DFT results

[PET-OMAD-S (machine-learned potential)] MgY3GaSi (I4/mmm): unit cell volume (24 atoms) = 550.8 Å³
[r²SCAN+U] V₂CdMg₆O₁₂ (#141): unit cell volume (Z = 4) = 926.5 Å³
[AM05] NbN (P63mc): unit cell volume = 51.59 Å³, number of atoms in the cell = 4
[r²SCAN-L] B₂PAs (#160): unit cell volume (hexagonal axes, Z = 3) = 152.5 Å³, volume per atom = 12.71 Å³
[revTPSS] TaHf₅SiC₃ (#156): unit cell volume (Z = 1) = 156.7 Å³
[r2SCAN] RbUO3 (Pm-3m): unit cell volume (5 atoms) = 81.18 Å³, volume per atom = 16.24 Å³
[MACE-MPA-0+D3(BJ) (machine-learned potential)] HfO₂ (#29): unit cell volume = 132.8 Å³, number of formula units Z = 4
[r2SCAN] Sn₃CdPb₂Se₆ (#12): unit cell volume = 664.7 Å³, number of formula units Z = 2, volume per atom = 27.69 Å³